HSE06 predicts that a Hᵢ center in a-Te₃₃.₃₃O₆₆.₆₇ (mean over sites, Fermi level at the valence band's top, against H2 molecules) (remark: this method failed its lab check; a learned potential made the glass) has a formation energy in charge state +1 of -2.77 eV, a formation energy in charge state 0 of 0.30 eV and a formation energy in charge state -1 of 2.20 eV.
r2SCAN gives a Bᵢ center in a-La₄₀O₆₀ (mean over sites, Fermi level at the valence band's top, against α-rhombohedral B) (remark: the same calculation in HSE06 failed its lab check; a learned potential made the glass) a formation energy in charge state +3 of -8.14 eV, a formation energy in charge state +2 of -5.08 eV and a formation energy in charge state +1 of -1.95 eV.